Computed values

RbGeFBr2 (P21/m, no. 11), neutral bromine-site vacancy, 40 atoms/cell by PBEsol => total spin moment per cell 1 Bohr magnetons
NbVO5 (Pnma, no. 62), bromine substituting for oxygen (site 3 of 4), 1 in every 20 substituted by r2SCAN+rVV10 => total spin moment per cell 0.916 Bohr magnetons, max. atomic spin moment ms 0.128 Bohr magnetons
MgIn2Se4 (magnesium indium selenide) (P-42m, no. 111), arsenic substituting for selenium, 1 in every 16 substituted by r2SCAN+D4 => total spin moment per cell 1 Bohr magnetons, max. atomic spin moment ms 0.493 Bohr magnetons
RbZn2BO3Cl2 (R32), Hg substituting for B, 1 in 4 by PBEsol => total spin moment per cell 1 Bohr magnetons, max. atomic spin moment ms 0.398 Bohr magnetons
Zr2Sn2S3Se5 (P3m1, no. 156), neutral selenium-site vacancy (site 5 of 5), 36 atoms/cell by r2SCAN+rVV10 (remark: doubtful: the moment doesn't fit the electron count, so bands are partly filled on this k-mesh) => total spin moment per cell 1.621 Bohr magnetons, max. atomic spin moment ms 0.296 Bohr magnetons
HPb2PF10 (P-1, no. 2), antimony substituting for lead, 1 in every 4 substituted by MS0 => total spin moment per cell 0.999 Bohr magnetons
CsAlH2 (Cmcm, no. 63), neutral hydrogen-site vacancy, 64 atoms/cell by r2SCAN+rVV10 => total spin moment per cell 1 Bohr magnetons, max. atomic spin moment ms 0.044 Bohr magnetons
Tl2ReCl6 (Fm-3m, no. 225), cadmium substituting for thallium, 1 in every 8 substituted by LDA (remark: not the ground state) => total spin moment per cell 11 Bohr magnetons, max. atomic spin moment ms 2.059 Bohr magnetons
monoclinic yttrium sesquioxide, germanium substituting for oxygen (site 3 of 5), 1 in every 27 substituted by MS0 => total spin moment per cell 2 Bohr magnetons, max. atomic spin moment ms 0.673 Bohr magnetons
Ba4P2S (I41/amd, no. 141), neutral barium-site vacancy, 28 atoms/cell by r2SCAN+D3(BJ) => total spin moment per cell 2 Bohr magnetons
ScZnCrO4 (Imma, no. 74), neutral scandium-on-zinc antisite defect, 28 atoms/cell by PBE0 (remark: doubtful) => total spin moment per cell 0.000 Bohr magnetons, max. atomic spin moment ms 2.773 Bohr magnetons
CoFeNiO4 (Imma, no. 74), palladium substituting for nickel, 1 in every 4 substituted by HSE06 (remark: doubtful) => total spin moment per cell 12 Bohr magnetons, max. atomic spin moment ms 4.044 Bohr magnetons
tetragonal silicon(IV) sulfide, gallium substituting for silicon, 1 in every 8 substituted by mBEEF (remark: doubtful) => total spin moment per cell 0.998 Bohr magnetons
La2Ti2SiO9 (C2/m, no. 12), bismuth substituting for titanium (site 1 of 2), 1 in every 4 substituted by mTASK (remark: doubtful) => total spin moment per cell 0.500 Bohr magnetons, max. atomic spin moment ms 0.107 Bohr magnetons
Ga4Al4P5As3 (Pmm2), neutral P-on-Ga antisite (site 2 of 4), 32-atom cell by PBEsol (remark: doubtful) => total spin moment per cell 0.210 Bohr magnetons, max. atomic spin moment ms 0.026 Bohr magnetons
CaMg2Al2N4 (Cm, no. 8), neutral aluminum-site vacancy (site 2 of 2), 27 atoms/cell by LDA => total spin moment per cell 2.937 Bohr magnetons, max. atomic spin moment ms 0.416 Bohr magnetons
LaCN2F (Cmcm, no. 63), titanium substituting for lanthanum, 1 in every 6 substituted by r2SCAN => total spin moment per cell 1 Bohr magnetons, max. atomic spin moment ms 0.850 Bohr magnetons
InGa2As3 (Pmm2, no. 25), iron substituting for gallium (site 1 of 3), 1 in every 8 substituted by PBEsol (remark: doubtful: the moment doesn't fit the electron count, so bands are partly filled on this k-mesh) => total spin moment per cell 3.766 Bohr magnetons, max. atomic spin moment ms 2.887 Bohr magnetons
CsHgAlF6 (P312, no. 149), neutral hydrogen interstitial, 27 atoms/cell by LDA (remark: doubtful) => total spin moment per cell 0.000 Bohr magnetons, max. atomic spin moment ms 0.000 Bohr magnetons
akimotoite (magnesium metasilicate), iron substituting for silicon, Fe doping level: 25% by HSE06 => total spin moment per cell 2 Bohr magnetons, max. atomic spin moment ms 2.037 Bohr magnetons
Rb2AgCuBr4Cl2 (I4/mmm, no. 139), tellurium substituting for chlorine, 1 in every 8 substituted by WC (remark: doubtful) => total spin moment per cell 0.021 Bohr magnetons, max. atomic spin moment ms 0.004 Bohr magnetons
wurtzite zinc monoxide, rhodium substituting for zinc, 1 in every 18 substituted by r2SCAN => total spin moment per cell 3.001 Bohr magnetons, max. atomic spin moment ms 2.170 Bohr magnetons
CaTlI3, Cd substituting for Tl in a sheet, 1 in 6 by r2SCAN+rVV10 => total spin moment per cell 1 Bohr magnetons, max. atomic spin moment ms 0.427 Bohr magnetons
MnFe2Ni2 (R-3m), Ru substituting for Fe, 1 in 14 by PBEsol (remark: doubtful) => total spin moment per cell 49 Bohr magnetons
K6CuSi2O8 (P-1, no. 2), sulfur substituting for oxygen (site 3 of 4), S doping level: 4.17% by PBEsol => total spin moment per cell 3 Bohr magnetons, max. atomic spin moment ms 0.540 Bohr magnetons
zircon-type scandium orthovanadate, lithium substituting for scandium, 1 in every 6 substituted by r2SCAN+rVV10 (remark: doubtful) => total spin moment per cell 0.499 Bohr magnetons, max. atomic spin moment ms 0.195 Bohr magnetons
La2ScAlO6 (R3, no. 146), neutral interstitial aluminum, 30 atoms/cell by HSE06 (remark: doubtful) => total spin moment per cell 0.500 Bohr magnetons, max. atomic spin moment ms 0.127 Bohr magnetons
HCuTlSeO5 (P21/m, no. 11), tin substituting for thallium, 1 in every 4 substituted by rVV10 (remark: not the ground state) => total spin moment per cell 3 Bohr magnetons, max. atomic spin moment ms 0.579 Bohr magnetons
ZnGaAlS4 (I-4, no. 82), thallium substituting for zinc, 1 in every 5 substituted by PBEsol => total spin moment per cell 1 Bohr magnetons, max. atomic spin moment ms 0.201 Bohr magnetons
GeBrAt (P3m1, no. 156), neutral astatine-site vacancy, 27 atoms/cell by N12-SX (remark: doubtful) => total spin moment per cell 1 Bohr magnetons
wolframite-type magnesium wolframate, rhodium substituting for magnesium, 1 in every 4 substituted by PBEsol (remark: doubtful: the moment doesn't fit the electron count, so bands are partly filled on this k-mesh) => total spin moment per cell 0.692 Bohr magnetons, max. atomic spin moment ms 0.285 Bohr magnetons
InGa3N2As2 (R3m), O substituting for N (next to 4 Ga), 25% O by PBEsol (remark: doubtful) => total spin moment per cell 0.160 Bohr magnetons, max. atomic spin moment ms 0.041 Bohr magnetons